{"compound": "tetragonal intermetallic WRh₂Al", "space_group": "P4/mmm", "system": "-2% biaxial strain in the (100) plane", "method": "SCAN", "remark": "doubtful: the differences between the cells may be largely numerical noise or rounding", "energy relative to the unstrained structure [meV/atom]": 23.23}
{"compound": "Ir", "space_group": "Fm-3m", "system": "Nb migration by the vacancy mechanism, fcc, on Ir's site, paired with a vacancy of Ir", "method": "r2SCAN", "3D migration barrier [eV]": 2.61, "energy of the highest saddle point for an impurity jump [eV]": 2.20, "activation energy for diffusion (E_a) [eV]": 4.31, "vacancy formation energy (E_vf) [eV]": 1.58, "binding energy of the solute-vacancy pair (positive when bound) [eV]": -0.12}
{"compound": "Zn2InO4", "space_group": "P-1", "method": "r2SCAN+rVV10", "ρ [g cm⁻³]": 5.76, "ΔE vs. competing phases [meV/atom]": 58, "atomisation energy per atom [eV/atom]": 4.07}
{"compound": "Heusler InPd₂Sc", "space_group": "Fm-3m", "method": "r2SCAN+rVV10", "bulk modulus B_0 [GPa]": 138}
{"compound": "triclinic bismuth oxide Bi₄O₇", "space_group": "P-1", "system": "self-localized electron", "method": "r2SCAN", "energy gain of the trapped state over the delocalized state [eV]": 0.58, "trap level below the conduction band edge [eV]": 1.42, "structural distortion energy ΔE_dist [eV]": 0.84}
{"compound": "hexagonal tantalum molybdenum sulfide Ta₃MoS₆", "space_group": "P6₃22", "method": "r2SCAN", "mean Bader charge on tantalum atoms [e]": 1.64, "mean Bader charge on molybdenum atoms [e]": 1.25, "mean Bader charge on sulfur atoms [e]": -1.03}
{"compound": "orthorhombic intermetallic Ag₃Au₃Zn₂", "space_group": "Cmcm", "method": "r2SCAN", "imaginary part of the interband dielectric function at 3 eV": 2.6, "imaginary part of the interband dielectric function at 5 eV": 4.0}
{"compound": "cubic ScBa₂SbO₆", "space_group": "Fm-3m", "method": "r2SCAN", "α_e": 2.11, "electron polaron binding energy E_p [meV]": 144, "electron polaron mass [m_e]": 0.88, "Frohlich coupling strength for holes": 3.74, "h⁺ polaron binding energy [meV]": 262, "polaron mass for holes [m_e]": 4.8}